First-principles data

HSE06 run on MgGa2GeN4 (space group I-42m), (100) surface, 4.6 Å film finished: surface ionization energy = 6.16 eV
r2SCAN run on Pt3Y2Ca2 (space group R-3m) finished: permittivity at 633 nm (ε1) = 0.11, permittivity at 633 nm (ε2) = 15
r2SCAN+rVV10 run on HoCsS2 (space group R-3m) finished: electron density of states mass = 1.1 m_e, effective density of conduction states at 300 K = 3e+19 per cm³, distance to the next conduction band = 2.04 eV, hole mass = 0.92 m_e, hole density of states mass = 1.9 m_e, effective density of valence states at 300 K = 6.4e+19 per cm³
r2SCAN run on ScBaB12 (space group Fm-3m) finished: states at the Fermi level per eV per atom of its element (Ba 5d) = 0.075, states at the Fermi level per eV per atom of its element (Sc 3d) = 0.90, states at the Fermi level per eV per atom of its element (B 2p) = 0.034